DFT results

SnPd5P (space group P4/mmm, no. 123)
functional: r2SCAN
bare conduction-electron plasma energy Ep: 4.59 eV
unscreened plasma energy (minimum over polarisation directions): 4.46 eV
lowest volume plasmon energy Ep: 16.44 eV
−ε1/ε2 at 633 nm: 0.12
total solar absorptance of an opaque surface: 40 %
daylight transmittance of a 10 nm film: 22 %

ordered Ba0.5Sr0.5O2 (space group Cmmm, no. 65)
functional: BEEF-vdW
remark: doubtful
me*: 1.11 m_e

Ga2Mg4N(110) surface (space group I4_1/amd, no. 141), 7.5 Å film
functional: r2SCAN
remark: doubtful
density of states N(E) averaged over approximately EF ± 0.2 eV: 0.408 states/eV per atom

NiK2TeO6 (space group R3, no. 146)
functional: r²SCAN + spin-orbit coupling
spin splitting ΔEVB: 64 meV
CB spin splitting: 11 meV

Mg5SrGe3 (space group Cmcm, no. 63)
functional: r2SCAN
calculated bandgap energy: 0.00 eV

CeAcB2O6 (space group C2/c, no. 15)
functional: r²SCAN+U
magnetic moment: 0.10 μB per atom

CuIrRhSi (space group F-43m, no. 216)
functional: r2SCAN
heat of formation: -0.47 eV atom⁻¹

Ga3CuIr (space group C2/m, no. 12)
functional: r2SCAN
lightness (L*): 75
CIELAB red-green coordinate a*: 2
CIELAB b*: 1
chroma C*: 2

perovskite KZnF3 (space group Pm-3m)
functional: WC
remark: doubtful
orientationally averaged effective hole mass (harmonic average): 1.097 m_e

Hf2ON2 (space group P1), Tb on Hf's site, site 1a at 0.53 0.76 0.72, in the growth that favours it most
functional: r²SCAN with HSE06 band edges
remark: further charges may be stable
ΔHf (EF = E_VBM + Eg/2): 1.56 eV

Rh3La2Ge (space group R-3m, no. 166)
functional: vdW-DF2
lowest optical-branch frequency at the BZ center (negative for an imaginary mode): 54.69 cm⁻¹

ordered Mg0.2Cd0.8Te (space group I-4m2, no. 119)
functional: HSEsol, of the electrons alone, at long wavelengths
birefringence: 0.016
index of refraction: 2.572

β-Ga2O3, Ge replacing Ga, site 4i at 0.09 0 0.29
functional: HSE06
remark: further charges may be stable
E(0/+1) - E_VBM: 4.18 eV
E_CBM - E(0/+1): 0.03 eV
observed: Ga2O3 (β, C2/m): defect level below the conduction band 17.5 meV (for Ge, donor)

TiMnTe2 (space group R-3m, no. 166), double counting: fixed, bands: pbesol, kelvin: 600
functional: PBEsol+DMFT at 600 K with a fixed double counting
magnetic-ion PDOS normalized to the total DOS at the poorer DMFT gap edge (0 when the gap is absent or determined by a wide band): 0.00 %
mean long-time local moment on manganese in dynamical mean-field theory: 4.12 Bohr magnetons

Cu2ZnGe0.5Sn0.5S4 (space group I-42m, no. 121), random solid solution
functional: HSE06
calculated Eg bowing factor: 0.10 eV

ZnCo (space group P4/nmm, no. 129)
functional: r2SCAN
Bader volume averaged over Co sites: 11.5 Å³
Bader volume averaged over Zn sites: 12.9 Å³

film of Ba on c-BN(001)
functional: r²SCAN with HSE06 band edges
remark: this method failed its lab check
n-type SBH: 3.23 eV
p-type SBH: 2.55 eV

MoRh2Zn (space group P4/mmm)
functional: r2SCAN
unit-cell parameter a: 2.808 Å
unit-cell parameter c: 7.070 Å
mass density: 10.94 g/cm³
mean NN distance: 2.643 Å

Pt13La3B2 (space group P6/mmm, no. 191)
functional: r2SCAN
spectral width of the hyperbolic regime: 0.00 eV
interband ε2 averaged over 800–2500 nm: 48

Pt8Zn2Sb (space group C2/m)
functional: r2SCAN
real part of the dielectric constant at a wavelength of 633 nm: -5.8
ε″(633 nm): 24

Al2B2NAs3 (space group Amm2, no. 38), on the lattice of Ga2B2NAs3
functional: AM05
density of states N(E) averaged over approximately EF ± 0.2 eV: 0.135 states/eV per atom

Al6Ba2O11 (space group Pnnm, no. 58)
functional: r2SCAN
highest infrared-active longitudinal optical mode frequency: 936 cm⁻¹

VNbEu2O6 (space group P2_1/c, no. 14)
functional: r²SCAN+U
electron occupation of the 5d subshell per europium atom: 0.9
centroid of the occupied Eu 5d PDOS (E_VBM = 0): -5.40 eV
electron occupation of the 4f subshell per europium atom: 6.7
centroid of the occupied Eu 4f PDOS (E_VBM = 0): -0.38 eV
electron occupation of the 4d subshell per niobium atom: 2.6
centroid of the occupied Nb 4d PDOS (E_VBM = 0): -6.35 eV

Mn3Se2S4 (space group P3m1, no. 156)
functional: r²SCAN+rVV10
average Mn Bader charge: 1.28 e
average Se Bader charge: -0.51 e
average S Bader charge: -0.70 e

KSbF6(100) surface (space group Fm-3m, no. 225)
functional: r2SCAN
E_surf: 0.09 J m⁻²

FeBiO4 (space group I4_1md, no. 109)
functional: r²SCAN+U
shear modulus μ: 75.5 GPa
E: 197 GPa
Poisson ratio (ν): 0.31
mass density: 7.49 g/cm³
bulk modulus −V(∂P/∂V): 166 GPa
universal anisotropy index A^U: 1.8

V3S2 (space group I4/mmm)
functional: r²SCAN+rVV10
lowest optical-branch frequency at the BZ center (negative for an imaginary mode): 80.92 cm⁻¹

AgCu2Sc8 (space group C2/m, no. 12)
functional: r2SCAN
average Cu Bader charge: -1.65 e
average Ag Bader charge: -2.17 e

Mo3Zn3C (space group Fd-3m)
functional: r2SCAN
lightness (L*): 78
CIELAB red-green coordinate a*: 0.00
CIELAB b*: 0.00
chroma C*: 0.00

vaterite-type ErBO3 (space group C2/c, no. 15)
functional: r2SCAN
bulk/shear modulus ratio: 1.71
P-wave velocity VP: 6.87 km/s
sound velocity vT (shear mode): 3.94 km/s
Debye velocity: 4.37 km/s
Debye temperature TD: 593 K
minimum phonon thermal conductivity: 1.7 W/m·K

AgB2F8 (space group C2/m, no. 12)
functional: r²SCAN+rVV10
principal EFG component Vzz at the Ag site: 22.3 ×10²¹ V/m²
EFG asymmetry (Ag): 0.58
principal EFG component Vzz at the B site: 0.79 ×10²¹ V/m²
EFG asymmetry (B): 0.70
size of the B NMR quadrupolar coupling CQ: 0.778 MHz
highest nuclear quadrupole resonance frequency of boron: 0.420 MHz

C4H16B2N2 (space group P-1)
functional: HSE06
calculated lowest direct bandgap: 7.26 eV
calculated electronic band gap Eg with SOC included: 6.87 eV